Pb2Ag2Bi2Se3S3 [Pm] by HSE06 => calculated Eg^dir 1.617 eV
MgMoN2 [P6_3/mmc], for T = 600 K by r²SCAN => a-axis lattice thermal conductivity 31 W/(m K), lattice thermal conductivity along the b axis 31 W/(m K), c-axis lattice thermal conductivity 13 W/(m K)
Sr2CmSbO6 [P2_1/c] by r²SCAN => Sb quadrupolar coupling magnitude 14.1 MHz, frequency of the uppermost Sb NQR line 3.79 MHz
T2-MgAl2C2, C interstitial (C_i) by r2SCAN with HSE06 band edges => transition level ε(-/2-) measured from the VBM 1.91 eV, transition level ε(-/2-) measured down from the CBM 0.58 eV
hexagonal LaBr3 [P63/m] by r2SCAN+rVV10 => G-modulus 16.7 GPa, E-modulus 42.9 GPa, lateral contraction ratio ν 0.29, calculated density 5.08 g/cc, bulk modulus B 31.8 GPa, elastic anisotropy index Aᵁ 1.0 [measured: density 5.07 g/cm³]
LiBa2B5O10 [P2_1/m], for T = 300 K by r²SCAN => 50% thermal conductivity accumulation frequency 58 1/cm, 90% thermal conductivity accumulation frequency 397 1/cm
Tutton salt Rb2Mn(SO4)2·6H2O by r2SCAN+U => energy above hull (E_hull) 0.0 meV per atom, calculated density 2.50 g/cc [measured: density 2.459 g/cm³ (293 K)]
Sr2Fe2Si2C [C2/m] by r²SCAN => calculated density 4.48 g/cc, formation energy ΔEcp relative to the most competing phases 106 meV per atom, atomization energy per atom 4.49 eV atom⁻¹, total density of states (TDOS) at EF 0.52 per eV per atom
MnGeSe3 [P2_1/m] by r2SCAN+rVV10 => G-modulus 19.8 GPa, E-modulus 50.8 GPa, lateral contraction ratio ν 0.28, calculated density 5.56 g/cc, bulk modulus B 34.3 GPa, elastic anisotropy index Aᵁ 3.8
Mg3Rh4Sn4 [Immm] by r²SCAN => Im ε_inter at ħω = 3 eV 12, Im ε_inter at ħω = 5 eV 9.3
NbBr5 [P-1] by r²SCAN => lattice parameter along the a axis 6.711 Å, cell length b 7.286 Å, unit-cell edge length c 9.849 Å, lattice angle α 109.19 degrees, beta 90.97 degrees, γ 116.07 degrees
BaRhZnGa2 [P4/mmm] by r²SCAN => elastic stiffness C11 190 GPa, elastic stiffness C12 22.9 GPa, elastic stiffness C13 17.4 GPa, elastic stiffness C33 173 GPa, elastic stiffness C44 23.4 GPa, elastic stiffness C66 24.5 GPa